First-principles data

Compound  Symmetry  Case  Theory  Result
ordered Ba2GaTa0.125Nb0.875O6  P3m1  -  Meep, on r2SCAN with the gap of HSE06  extinction ratio of the wire grid at 193 nm 40.6 dB; wire-grid polarizer transmittance at 193 nm 28 %
ordered Bi2Se1.5S1.5  R3m  -  r2SCAN+D4  volume 27.8 Å³ per atom
Al3MnV12  Pmmm  -  r2SCAN meta-GGA  V 3d PDOS per atom integrated over occupied states 4.0; normalized first moment of the occupied V 3d projected density of states about EF -1.48 eV; Mn 3d PDOS per atom integrated over occupied states 5.7; normalized first moment of the occupied Mn 3d projected density of states about EF -2.39 eV; Al 3p PDOS per atom integrated over occupied states 2.6; normalized first moment of the occupied Al 3p projected density of states about EF -2.66 eV
C24H20I8N2  P-1  -  r2SCAN+rVV10  average atomic basin volume of carbon from Bader analysis 10.3 Å^3; average atomic basin volume of hydrogen from Bader analysis 6.2 Å^3; average atomic basin volume of nitrogen from Bader analysis 11.1 Å^3; average atomic basin volume of iodine from Bader analysis 47.1 Å^3
SrZrSe3  Pnma  -  r2SCAN+rVV10  max. phonon frequency 276 1/cm; highest zone-center longitudinal optical phonon frequency 276 1/cm; first moment of the normalized phonon density of states 133 1/cm; TD derived from the average phonon frequency 255 K; maximum phonon gap 0 1/cm; zero-point vibrational energy 24.8 meV/atom
ScCuSrTeS2  Cmcm  -  r2SCAN meta-GGA  dE_g/dP 18.0 meV/GPa; calculated V(dE_g/dV) -0.81 eV; calculated direct-gap volume deformation potential aV -0.91 eV; bulk modulus B 44.7 GPa
GaCo2Er6  Immm  -  r2SCAN meta-GGA  dNN(Co–Co) 2.18 angstrom; shortest Er–Co bond length 2.71 angstrom; shortest Er–Ga bond length 2.94 angstrom
LuRbS2  R-3m  valence-band holes  HSE06+SOC  thermoelectric power (TEP) at 300 K with doping of 1e+18 per cubic centimetre 479 uV/K; thermoelectric power (TEP) at 300 K with doping of 1e+19 per cubic centimetre 287 uV/K; thermoelectric power (TEP) at 300 K with doping of 1e+20 per cubic centimetre 134 uV/K; thermoelectric power (TEP) at 300 K with doping of 1e+21 per cubic centimetre 45 uV/K